Simulation summary

According to HSE06, NaCa4(BO3)3 [Ama2] has a calculated energy band gap of 5.9 eV.
At the HSE06 level, C13H13Br3O3 [P-1] shows a calculated energy band gap of 4.4 eV.
According to HSE06, CoCu5 [P4/mmm] has a calculated energy band gap of 0.0 eV.
According to HSE06, RbAuO2 [P2_1/m] (remark: doubtful: two programs disagree under PBEsol) has a calculated energy band gap of 3.3 eV.
According to r2SCAN, wurtz-stannite Cu2MnSiS4 has a calculated energy band gap of 1.7 eV.
According to N12, niobium diphosphide [C2/m] has a calculated energy band gap of 0.0 eV.
According to HSE06, MgMn2I6 [C2/m] has a calculated energy band gap of 3.5 eV.
At the rev-vdW-DF2 level, LiTlS [P4/nmm] shows a calculated energy band gap of 0.9 eV.